First-principles data

As2 K8 Se1 in Immm, orthorhombic
functional: r2SCAN+rVV10
density of states effective mass for electrons: 0.21 m_0
effective density of states at the conduction band edge at 300 K: 2.4e+18 cm⁻³
energy separation between the two lowest conduction bands: 1.16 eV
hole effective mass: 4.4 m_0
m*_DOS,h: 7.5 m_0
hole effective density of states (Nv) at 300 K: 5.1e+20 cm⁻³

Pnma SrSnO3(001) on I-42d CuAlS2(101)
functional: r2SCAN+rVV10 with HSE06 band edges
valence band offset E_v(SrSnO₃) − E_v(CuAlS₂): -2.78 eV
conduction band offset E_c(SrSnO₃) − E_c(CuAlS₂): -2.34 eV